Calculated properties

- 4H-SiC(000-1)/ScB12 interface: r2SCAN with HSE06 band edges (remark: this method failed its lab check) Schottky barrier height for electrons 2.02 eV, Schottky barrier height for holes 1.12 eV